Simulation summary

compound & symmetry & system & theory & remark & result \\
\hline
Zr₃ZnIn₂(110) surface & P4/mmm & 8.7 Å slab & OFR2 & doubtful: it includes the strain energy of another functional's geometry & surface energy γ 1.48 J/m2 \\
Nb₅Ga & Cmmm & - & r2SCAN meta-GGA & - & unscreened Drude plasma frequency ħω_p 4.61 eV; smallest principal value of unscreened ħω_p 3.79 eV; energy of the lowest-lying plasmon 20.90 eV; plasmonic figure of merit −ε′/ε″ at 633 nm 0.20; αs (opaque sample) 35 %; luminous transmittance of a 10 nm thick film 17 % \\
LaCuGa₂ & Cmmm & - & r2SCAN meta-GGA & - & density of states at the Fermi level 0.65 per eV per atom \\
NiTa₃Nb₂N₆ & P-6m2 & double counting: fixed, bands: r2scan, kelvin: 600 & r²SCAN+DMFT at 600 K with a fixed double counting & - & relative DMFT spectral weight of the magnetic ions at the poorer gap edge (taken as 0 for no gap or a gap set by a wide band) 0.00 % \\
NiCr3(PO4)6 & P1 & - & r²SCAN+U & - & mass density 3.17 g/cc \\
Mg₅InSn₂ & Immm & - & r2SCAN meta-GGA & - & ρ × λ (worst axis) 19.3 ×10⁻¹⁶ Ω m² \\
Cu₂PdAl & F-43m & - & r2SCAN meta-GGA & - & Re(ε) at 633 nm -9.7; imaginary part of the relative permittivity at 633 nm 2.4 \\
C₇H₇Br₂N & P2₁/c & - & r²SCAN+rVV10 & - & valence-band separation Ev1 − Ev2 0.00 eV \\
Bi₂MgS₄ & Fd-3m & - & r²SCAN+rVV10 & - & minimum magnesium–sulfur bond distance d_min 2.48 Å; minimum bismuth–sulfur bond distance d_min 2.81 Å \\
Er5Si3 on GaN(0001) & - & - & r²SCAN with HSE06 band edges & this method failed its lab check; 4f levels left out & electron injection barrier 1.25 eV; hole injection barrier 1.90 eV \\
Pd₃CdH & Pm-3m & - & r2SCAN meta-GGA & - & CIELAB lightness L* 79; CIE a* -3; colour coordinate b* -2; CIE 1976 a,b chroma 4 \\
TaWSe4 & P-6m2 & - & r²SCAN+rVV10 & - & absorption cross section per particle volume (C_abs/V) for a small sphere immersed in water, 400 to 700 nm 4.7 μm²/μm³; absorption cross section per particle volume (C_abs/V) for a small sphere immersed in water, 700 to 1350 nm 1.9 μm²/μm³ \\
Sc₂Os₃Si(10-12) surface & P6₃/mmc & - & r2SCAN meta-GGA & - & vacuum work function 3.72 eV \\
LuMn₂O₅ & Pbam & - & r2SCAN meta-GGA & - & net magnetization 0.00 μB per atom \\
Ba₂Pt₄GeSb₃ & P-4m2 & +1.6% biaxial strain parallel to (110) & r2SCAN meta-GGA & - & average volume per atom 23.8 Å^3/atom \\
CuPd2O3 & Cccm & temperature: 300 & Boltzmann equation in r²SCAN+U & without scattering by spins & r2SCAN+U direction-averaged lattice thermal conductivity κL at 300 K 54.7 W/mK; minimum over directions of the lattice thermal conductivity κl at 300 K from Boltzmann transport using r2SCAN with a Hubbard U correction 46.92 W/mK; κL,max/κL,min at 300 K from the r²SCAN+U phonon BTE 1.27 \\